Simulation summary

GdWO4I (C2/m) by r²SCAN shifted to the HSE06 gap → calculated absorption edge offset above E_g 0.60 eV, direct-transition absorption onset at α = 10 × 10⁴ cm⁻¹ 4.23 eV, linear absorption coefficient (direct transitions, 589 nm) 0.00 per μm, theoretical maximum power conversion efficiency of a 0.5 μm thick solar cell from direct absorption 8.1 %
Sc2CoNiGa10 (P4/mmm) by r²SCAN → Bader partial charge averaged over Sc sites 1.42 e, Bader partial charge averaged over Co sites -0.58 e, Bader partial charge averaged over Ni sites -0.59 e, Bader partial charge averaged over Ga sites -0.17 e
MgPt5Zn4 (P4/mmm), (110) facet, 8.1 Å thick film by GGA-PBEsol → density of electronic states g(E) within roughly 0.2 eV on either side of the Fermi level 0.370 states/eV per atom
AgMg2InS4 (I-42m) by r²SCAN → ΔE_hull 15 meV per atom, crystal binding energy relative to isolated atoms 3.67 eV atom⁻¹, crystal density 3.51 g cm⁻³
KNp(SO4)2 (P-1) by r²SCAN → magnetic moment 0.33 μB per atom
La4Ni5Cu2 (P2/m) by r²SCAN → imaginary part of the dielectric constant due to interband transitions at 0.5 eV 56, imaginary part of the dielectric constant due to interband transitions at 0.75 eV 42, imaginary part of the dielectric constant due to interband transitions at 1 eV 31, imaginary part of the dielectric constant due to interband transitions at 1.25 eV 26, imaginary part of the dielectric constant due to interband transitions at 1.5 eV 22, imaginary part of the dielectric constant due to interband transitions at 2 eV 21
AgIr(SO4)2 (C2/m), hole transport by r²SCAN with spin–orbit coupling → absolute Seebeck coefficient S(T = 600 K) at doping level N = 1e+18 cm⁻³ 784 μV/K, absolute Seebeck coefficient S(T = 600 K) at doping level N = 1e+19 cm⁻³ 585 μV/K, absolute Seebeck coefficient S(T = 600 K) at doping level N = 1e+20 cm⁻³ 386 μV/K, absolute Seebeck coefficient S(T = 600 K) at doping level N = 1e+21 cm⁻³ 184 μV/K
wurtzite indium monoantimonide, conduction-band electrons by HSE06 with spin–orbit coupling → absolute Seebeck coefficient S(T = 600 K) at doping level N = 1e+18 cm⁻³ -128 μV/K, absolute Seebeck coefficient S(T = 600 K) at doping level N = 1e+19 cm⁻³ -75 μV/K
BaCu2Se2 (Pnma), K-for-Ba substitution, at the allowed chemical potentials that minimize its formation energy by r²SCAN with HSE06 band edges → defect formation energy ΔH_D,q (q = 0, E_F = E_V) 0.46 eV, defect formation energy ΔH_D,q (q = -1, E_F = E_V) 0.48 eV
IrSbSe (Pca2_1), conduction-band electrons by r²SCAN with spin–orbit coupling (remark: The undoped crystal's own electrons and holes change the coefficient by 10 μV/K or more up to 10¹⁸ per cm³ at 900 K, and the second set's often at heavier doping and lower temperature too. Those values hang on the gap, and on giving electrons and holes the same relaxation time. r2SCAN usually makes a gap too narrow. HSE06 gives these bands a gap of 1.55 eV) → absolute Seebeck coefficient S(T = 300 K) at doping level N = 1e+18 cm⁻³ -439 μV/K, absolute Seebeck coefficient S(T = 300 K) at doping level N = 1e+19 cm⁻³ -246 μV/K, absolute Seebeck coefficient S(T = 300 K) at doping level N = 1e+20 cm⁻³ -89 μV/K, absolute Seebeck coefficient S(T = 300 K) at doping level N = 1e+21 cm⁻³ -49 μV/K
Heusler TiRu2Ga by r²SCAN → length of lattice vector a 6.067 Å, crystal density 9.510 g cm⁻³, avg. NN distance r_NN 2.627 Å
Sc2MgZnGa2 (P-6m2) by r²SCAN → lightness in the CIE L*a*b* color space 75, CIELAB a* 2, colour coordinate b* 9, C* 9
Ti4Pt5Zn (P4/mmm), (101) facet, 11.1 Å thick film by r²SCAN → γ_surf 2.23 J/m²
Ca2Cu2Au (C2/m) by r²SCAN (remark: metallic, and in good metals electrons carry most of the heat) → bulk modulus divided by modulus of rigidity 2.39, longitudinal sound velocity 3.72 km/s, shear sound velocity 1.93 km/s, average acoustic velocity 2.16 km/s, θ_D 230 K, κ_min 0.54 W/(m·K)
Ti5FeSb2 (I4/mcm) by r²SCAN → J_s 0.21 T, spin polarization ratio at the Fermi level 17 %
MnFe7 (I4/mmm), under +5.4% shear between [100] and [001] by BEEF-vdW → density of electronic states g(E) within roughly 0.2 eV on either side of the Fermi level 0.864 states/eV per atom, spin polarization P close to the Fermi level 37.22 %, max. atomic spin moment m_s 2.319 μB
MgHg2Cd2Te5 (I-4m2), Te vacancy, 2c position, (x, y, z) = (0, 0.5, 0.25) by HSE → (2+/0) thermodynamic transition level above the valence band edge 0.76 eV, (2+/0) thermodynamic transition level below the conduction band edge 0.28 eV
FeB-type MnB (Pnma) by PBEsol+DMFT → maximum long-time d-shell magnetic moment in the paramagnetic phase 1.137 μB, largest instantaneous d-shell magnetic moment 2.169 μB, mass enhancement factor 2.839
YPt3 (111) grown on Bi2Te2Se (0001) by r²SCAN+rVV10 → closest atomic contact across the interface 2.62 Å
Rh2AgZn3 (P4/mmm) by r²SCAN → 4d-projected electron count per Rh site in the occupied bands 8.8, band center ε_4d − E_F of occupied Rh states -2.16 eV, 4d-projected electron count per Ag site in the occupied bands 9.9, band center ε_4d − E_F of occupied Ag states -5.44 eV, 3d-projected electron count per Zn site in the occupied bands 10, band center ε_3d − E_F of occupied Zn states -7.19 eV
TaNiTi2 (P4/mmm) by HSE → K_0 169 GPa
Ti3C2P (P6_3/mmc) by anisotropic Eliashberg theory in r²SCAN → anisotropic Migdal–Eliashberg critical temperature T_c (r²SCAN, SOC-corrected where applicable) 0.5 K
Na7US6 (R3) by r²SCAN → magnetic moment 0.00 μB per atom
Li3Rh2PuS6 (C2/m) by r²SCAN → normalized first moment of the occupied S 3p projected density of states about the VBM -4.05 eV